With HSE06, we obtain for AmMn₃O₁₂Ra₄ in R3̄m, no. 166 a sizes of the largest moments within atomic spheres (Am) of 4.53 μB and a sizes of the largest moments within atomic spheres (Mn) of 2.64 μB. Calculations on Ce₃N₆V₂ in I4/mmm, no. 139 with HSE06 yield a sizes of the largest moments within atomic spheres (Ce) of 0.88 μB.